We ran r2SCAN on Mg₃In₆Ga₂ (space group I4/mmm, #139) and found that its E_hull is 82 meV per atom, its cohesive energy is 2.32 eV atom⁻¹, its electronic density of states at the Fermi level N(EF) is 0.31 per eV per atom, its bare linear specific-heat coefficient γb is 8.0 mJ/(mol K²) and its theoretical density is 5.59 g/cm³. When TiMoAs₂ (space group Pmc2₁, #26) is calculated with r2SCAN, the E_hull is 25 meV per atom, the cohesive energy is 4.67 eV atom⁻¹, the electronic density of states at the Fermi level N(EF) is 0.36 per eV per atom, the bare linear specific-heat coefficient γb is 3.40 mJ/(mol K²) and the theoretical density is 7.30 g/cm³. When LiPb₂OsO₆ (space group P2₁/c, #14) is calculated with r2SCAN, the E_hull is 0.0 meV per atom, the cohesive energy is 4.60 eV atom⁻¹, the electronic density of states at the Fermi level N(EF) is 0.27 per eV per atom, the bare linear specific-heat coefficient γb is 6.4 mJ/(mol K²), the theoretical density is 9.36 g/cm³ and the formation enthalpy with spin-orbit coupling is -1.301 eV atom⁻¹. When Mg2AgGa2 (space group C2/m) is calculated with r2SCAN, the E_hull is 42 meV per atom, the cohesive energy is 2.53 eV atom⁻¹, the electronic density of states at the Fermi level N(EF) is 0.28 per eV per atom, the bare linear specific-heat coefficient γb is 3.35 mJ/(mol K²) and the theoretical density is 5.22 g/cm³. We ran r2SCAN on Cr₃Se₂S₂ (space group C2/m, #12) and found that its E_hull is 16 meV per atom, its cohesive energy is 3.97 eV atom⁻¹, its electronic density of states at the Fermi level N(EF) is 0.20 per eV per atom, its bare linear specific-heat coefficient γb is 3.22 mJ/(mol K²) and its theoretical density is 4.86 g/cm³. We ran r2SCAN on Y₄Ni₂Ag (space group Cc, #9) and found that its E_hull is 82 meV per atom, its cohesive energy is 4.33 eV atom⁻¹, its electronic density of states at the Fermi level N(EF) is 0.91 per eV per atom, its bare linear specific-heat coefficient γb is 14.98 mJ/(mol K²) and its theoretical density is 5.92 g/cm³. When CuAuAl (space group Ama2, #40) is calculated with r2SCAN, the E_hull is 9 meV per atom, the cohesive energy is 3.93 eV atom⁻¹, the electronic density of states at the Fermi level N(EF) is 0.26 per eV per atom, the bare linear specific-heat coefficient γb is 1.86 mJ/(mol K²), the theoretical density is 11.08 g/cm³ and the formation enthalpy with spin-orbit coupling is -0.309 eV atom⁻¹. We ran r2SCAN on Sr2Ir4Sn3Ge (space group P-4m2) and found that its E_hull is 54 meV per atom, its cohesive energy is 5.09 eV atom⁻¹, its electronic density of states at the Fermi level N(EF) is 0.46 per eV per atom, its bare linear specific-heat coefficient γb is 10.8 mJ/(mol K²), its theoretical density is 10.61 g/cm³ and its formation enthalpy with spin-orbit coupling is -0.501 eV atom⁻¹. When CrNi₃Pt (space group C2/m, #12) is calculated with r2SCAN, the E_hull is 104 meV per atom, the cohesive energy is 4.71 eV atom⁻¹, the electronic density of states at the Fermi level N(EF) is 0.97 per eV per atom, the bare linear specific-heat coefficient γb is 11.40 mJ/(mol K²), the theoretical density is 11.6 g/cm³ and the formation enthalpy with spin-orbit coupling is -0.085 eV atom⁻¹. We ran r2SCAN on La₂Au₃InAl₄ (space group P4̄m2, #115) and found that its E_hull is 0.0 meV per atom, its cohesive energy is 4.26 eV atom⁻¹, its electronic density of states at the Fermi level N(EF) is 0.38 per eV per atom, its bare linear specific-heat coefficient γb is 8.9 mJ/(mol K²), its theoretical density is 8.50 g/cm³ and its formation enthalpy with spin-orbit coupling is -0.802 eV atom⁻¹. We ran r²SCAN+rVV10 on Tm2Te5 (space group Cmcm) (remark: 4f levels left out) and found that its E_hull is 28 meV per atom, its electronic density of states at the Fermi level N(EF) is 0.16 per eV per atom, its bare linear specific-heat coefficient γb is 2.59 mJ/(mol K²), its theoretical density is 8.06 g/cm³ and its formation enthalpy with spin-orbit coupling is -1.127 eV atom⁻¹. We ran r2SCAN on MgPdAu₂ (space group P4/mmm, #123) and found that its E_hull is 0.0 meV per atom, its cohesive energy is 3.70 eV atom⁻¹, its electronic density of states at the Fermi level N(EF) is 0.19 per eV per atom, its bare linear specific-heat coefficient γb is 1.76 mJ/(mol K²), its theoretical density is 13.31 g/cm³ and its formation enthalpy with spin-orbit coupling is -0.548 eV atom⁻¹. We ran r2SCAN on CrThN₂ (space group P4/mmm, #123) and found that its E_hull is 51 meV per atom, its cohesive energy is 6.12 eV atom⁻¹, its electronic density of states at the Fermi level N(EF) is 0.55 per eV per atom, its bare linear specific-heat coefficient γb is 5.16 mJ/(mol K²), its theoretical density is 9.84 g/cm³ and its formation enthalpy with spin-orbit coupling is -1.369 eV atom⁻¹. We ran r2SCAN on CrRh₅Cu₂ (space group I4/mmm, #139) and found that its E_hull is 38 meV per atom, its cohesive energy is 4.85 eV atom⁻¹, its electronic density of states at the Fermi level N(EF) is 0.86 per eV per atom, its bare linear specific-heat coefficient γb is 16.16 mJ/(mol K²) and its theoretical density is 10.96 g/cm³. We ran r2SCAN on MgTi₅ (space group Cm, #8) and found that its E_hull is 96 meV per atom, its cohesive energy is 4.09 eV atom⁻¹, its electronic density of states at the Fermi level N(EF) is 0.90 per eV per atom, its bare linear specific-heat coefficient γb is 12.78 mJ/(mol K²) and its theoretical density is 4.05 g/cm³. When CaPd₄SnP₂ (space group P4/mmm, #123) is calculated with r2SCAN, the E_hull is 36 meV per atom, the cohesive energy is 4.31 eV atom⁻¹, the electronic density of states at the Fermi level N(EF) is 0.38 per eV per atom, the bare linear specific-heat coefficient γb is 7.28 mJ/(mol K²), the theoretical density is 7.59 g/cm³ and the formation enthalpy with spin-orbit coupling is -0.739 eV atom⁻¹.